{"formula": "tetragonal Ga5CuHf", "sg": "#123", "xc": "GGA-PBEsol", "enthalpy of formation [eV per atom]": -0.2}
{"formula": "tetragonal CoGe2", "sg": "#140", "xc": "r²SCAN", "enthalpy of formation [eV per atom]": 0.1}
{"formula": "orthorhombic Rh5CaAs2", "sg": "#71", "xc": "r²SCAN", "enthalpy of formation [eV per atom]": -0.6}
{"formula": "tetragonal RhRuYP2", "sg": "#119", "xc": "r²SCAN", "enthalpy of formation [eV per atom]": -1.2}
{"formula": "monoclinic NbGa4O8", "sg": "#12", "xc": "r²SCAN", "enthalpy of formation [eV per atom]": -2.2}
{"formula": "monoclinic RuY2NaO6", "sg": "#14", "xc": "r²SCAN", "enthalpy of formation [eV per atom]": -2.7}
{"formula": "tetragonal InPd4La2Sb3", "sg": "#115", "xc": "r²SCAN", "enthalpy of formation [eV per atom]": -1.0}
{"formula": "orthorhombic PtNiTlO4", "sg": "#74", "xc": "r2SCAN+U", "enthalpy of formation [eV per atom]": -0.9}
{"formula": "TlCu2VTe4", "sg": "Cc", "xc": "r2SCAN+rVV10", "enthalpy of formation [eV per atom]": -0.3}
{"formula": "BaAg2GaSn", "sg": "Imm2", "xc": "r²SCAN", "enthalpy of formation [eV per atom]": -0.4}
{"formula": "LiSmW2O8", "sg": "I-4", "xc": "r²SCAN", "enthalpy of formation [eV per atom]": -2.7}
{"formula": "trigonal AlGaInAs3", "sg": "#156", "xc": "DFT-LDA", "remark": "doubtful: it includes the strain energy of another functional's geometry", "enthalpy of formation [eV per atom]": -0.3}
{"formula": "orthorhombic MgTm5SrS8", "sg": "#71", "xc": "r²SCAN", "enthalpy of formation [eV per atom]": -2.2}
{"formula": "Be2Si2C3", "sg": "I-4m2", "xc": "HSE", "enthalpy of formation [eV per atom]": -0.1}
{"formula": "Ga5In3As8", "sg": "P3m1", "xc": "r²SCAN", "enthalpy of formation [eV per atom]": -0.4}
{"formula": "triclinic NbNiO3", "sg": "#2", "xc": "r2SCAN+U", "enthalpy of formation [eV per atom]": -2.2}
{"formula": "orthorhombic GaHo3S6", "sg": "#36", "xc": "r2SCAN+rVV10", "enthalpy of formation [eV per atom]": -2.0}
{"formula": "tetragonal GaNi4La2Si3", "sg": "#115", "xc": "r²SCAN", "enthalpy of formation [eV per atom]": -0.7}
{"formula": "tetragonal Pb4SSeTe2", "sg": "#123", "xc": "GGA-PBEsol", "enthalpy of formation [eV per atom]": -0.4}
{"formula": "orthorhombic BiInCdMg", "sg": "#47", "xc": "MACE-MPA-0 (machine-learned potential)", "remark": "doubtful: it relaxed to a cell whose proportions differ from the given one's by over 8%", "enthalpy of formation [eV per atom]": 0.0}
{"formula": "trigonal TaZrScO6", "sg": "#163", "xc": "r²SCAN", "enthalpy of formation [eV per atom]": -3.5}
{"formula": "Tl2Cu2PuTe4", "sg": "C2/m", "xc": "r2SCAN+rVV10", "enthalpy of formation [eV per atom]": -0.6}
{"formula": "orthorhombic Al2NiY", "sg": "#65", "xc": "r²SCAN", "enthalpy of formation [eV per atom]": -0.6}
{"formula": "rhombohedral Al3Zn2Cu3", "sg": "#166", "xc": "r²SCAN", "enthalpy of formation [eV per atom]": -0.1}